DFT results

formula	space group	theory	result
Ti4MgSiC2	P-6m2	MS1	unit cell volume (8 atoms) 113.6 Å³; volume per atom 14.20 Å³
sodium hydride	No. 225	PBE+D3(BJ)	unit-cell volume (Z = 4) 105.0 Å³
4H-zinc sulfide	-	DFT-PBEsol	volume of the conventional unit cell (Z = 4) 153.8 Å³
Ba2PtB10	No. 55	DFT-r2SCAN	unit cell volume (26 atoms) 305.5 Å³